Computed values

| Crystal | Space group | Method | Result |
|---|---|---|---|
| Sn2PbSi | P-6m2 | PBEsol+D3(BJ) | conventional cell volume (8 atoms) 246.4 Å³ |
| NbFe2Co8 | C2/m | GGA-PBEsol | volume of the unit cell 242.2 Å³; number of atoms in the cell 22; volume per atom 11.01 Å³ |
| ThFe₂SiP | P4/mmm, #123 | r²SCAN | unit cell volume 155.6 Å³; number of atoms in the cell 10; volume per atom 15.56 Å³ |
| Mn5Si3-type Zr5Si3 | P63/mcm | r2SCAN+rVV10 | unit cell volume (Z = 2) 306.7 Å³; volume per atom 19.17 Å³ |
| intermetallic CaMg₂Ag₂ | I4/mmm, #139 | MS0 | cell volume (10 atoms) 232.5 Å³ |
| In₂B₃As₂Sb₃ | Cm, #8 | PET-OMat-S (machine-learned potential) | unit cell volume 425.0 Å³; number of atoms in the cell 20; volume per atom 21.25 Å³ |
| palmierite-type Ba₃Nb₂O₈ | - | r²SCAN | conventional cell volume (hexagonal axes, Z = 3) 679.8 Å³ |
| In₂GaAs₃ (indium gallium arsenide) | P3̄m1, #164 | RPBE+D3 | cell volume V 133.0 Å³; number of atoms in the cell 6 |
| Ti3CTe | Imma | r2SCAN+rVV10 | cell volume V (Z = 4) 301.0 Å³ |
| intermetallic V₂Ru | I4/mmm, #139 | rMS-RPBEl | volume of the conventional unit cell (Z = 2) 79.60 Å³; volume per atom 13.27 Å³ |
| CsKH₂F₄ | I422, #97 | GGA-PBEsol | unit cell volume 257.1 Å³; number of formula units Z 2; volume per atom 16.07 Å³ |
| Zn₃STe₂ | I4̄m2, #119 | GGA-PBE | unit cell volume 314.3 Å³; number of atoms in the cell 12; volume per atom 26.19 Å³ |